r²SCAN gives GaAl<sub>4</sub>As<sub>5</sub> in Imm2, No. 44 a volume of the unit cell of 457.2 Å³ and a number of formula units Z of 2.
LDA predicts that Ba<sub>2</sub>ZrMoO<sub>6</sub> in Fm-3m, No. 225 has a volume of the unit cell of 537.9 Å³ and a number of atoms in the cell of 40.
B3LYP predicts that BaFe<sub>2</sub>Se<sub>3</sub> in Pnma, No. 62 has a volume of the unit cell of 670.6 Å³ and a number of atoms in the cell of 24.
PET-OMAD-S (machine-learned potential) predicts that α-NbPt<sub>3</sub> has a volume of the unit cell of 122.9 Å³ and a number of formula units Z of 2.
GFN1-xTB (tight binding) predicts that TiMoWReS<sub>8</sub> in Pmm2, No. 25 (remark: doubtful: it relaxed to a cell whose proportions differ from the given one's by over 8%) has a volume of the unit cell of 203.6 Å³ and a number of atoms in the cell of 12.
r²SCAN predicts that YMg<sub>3</sub> in Pm-3m, No. 221 has a volume of the unit cell (Z = 1) of 101.6 Å³.
HSE03 predicts that GeSi7C2 in R3m has a volume of the unit cell (hexagonal axes, 30 atoms) of 490.1 Å³ and a volume per atom of 16.34 Å³.
r²SCAN predicts that Sr<sub>3</sub>GeO in Imma, No. 74 has a volume of the unit cell (20 atoms) of 514.4 Å³.
PET-OMat-S (machine-learned potential) predicts that Na<sub>2</sub>PdAuPb<sub>2</sub> in F222, No. 22 has a volume of the unit cell of 580.4 Å³ and a number of formula units Z of 4.
r²SCAN gives Mn<sub>2</sub>RhSi in F-43m, No. 216 a volume of the unit cell (Z = 4) of 210.4 Å³.
SevenNet-l3i5 (machine-learned potential) predicts that CoZnOTe in P3m1 has a volume of the unit cell (Z = 1) of 73.06 Å³.
r²SCAN gives AuCu<sub>2</sub>Ag in I-4m2, No. 119 a volume of the unit cell (8 atoms) of 116.2 Å³.